1. cubic HgSe₄Zn₃ (#215): r2SCAN+rVV10 crystallographic density Dx 6.18 g cm⁻³, formation energy ΔEcp relative to the most competing phases 20 meV atom⁻¹, E_coh 2.74 eV/atom